{"formula": "GeNb2Te4", "sg": "P21/c", "xc": "r²SCAN+D4", "total magnetic moment per atom [Bohr magnetons per atom]": 0.00}
{"formula": "NbCo2Pb", "sg": "Fm-3m", "case": "using the NbCo2Sn cell parameters", "xc": "rMGGAC", "total magnetic moment per atom [Bohr magnetons per atom]": 0.75}
{"formula": "NiIr2O5", "sg": "Pmn2_1", "xc": "r²SCAN+U", "total magnetic moment per atom [Bohr magnetons per atom]": 0.00}
{"formula": "CuSnF6", "sg": "P-1", "case": "[010] axis strained uniaxially by -3%", "xc": "r2SCAN", "total magnetic moment per atom [Bohr magnetons per atom]": 0.12}
{"formula": "Sr15Ti16GeO48", "sg": "Fmm2", "xc": "r2SCAN", "total magnetic moment per atom [Bohr magnetons per atom]": 0.00}
{"formula": "RbKAs", "sg": "Pmma", "xc": "r²SCAN+rVV10", "total magnetic moment per atom [Bohr magnetons per atom]": 0.11}
{"formula": "Cs2TlCrCl6", "sg": "Fm-3m", "xc": "r²SCAN+U+rVV10", "total magnetic moment per atom [Bohr magnetons per atom]": 0.00}
{"formula": "KPuTeCl2", "sg": "Cmcm", "xc": "r²SCAN+rVV10", "total magnetic moment per atom [Bohr magnetons per atom]": 1.00}
{"formula": "Y-124 (Y-124)", "xc": "PBE0", "total magnetic moment per atom [Bohr magnetons per atom]": 0.02}
{"formula": "BaCO2", "sg": "Imm2", "xc": "r2SCAN", "total magnetic moment per atom [Bohr magnetons per atom]": 0.00}
{"formula": "Ba3Ga4O9", "sg": "P-1", "xc": "r2SCAN", "total magnetic moment per atom [Bohr magnetons per atom]": 0.00}
{"formula": "Y3MnRh8", "sg": "R3m", "xc": "r2SCAN", "total magnetic moment per atom [Bohr magnetons per atom]": 0.00}
{"formula": "cobalt monoboride", "sg": "P6_3/mmc", "case": "using the PtB cell parameters", "xc": "HISS", "total magnetic moment per atom [Bohr magnetons per atom]": 1.02}
{"formula": "Sc6RuN4", "sg": "I4/mmm", "xc": "r2SCAN", "total magnetic moment per atom [Bohr magnetons per atom]": 0.00}
{"formula": "Cs4Te3SeS2", "sg": "P1", "xc": "r²SCAN+rVV10", "total magnetic moment per atom [Bohr magnetons per atom]": 0.00}
{"formula": "SrTcTeO6", "sg": "P312", "xc": "r2SCAN", "total magnetic moment per atom [Bohr magnetons per atom]": 0.00}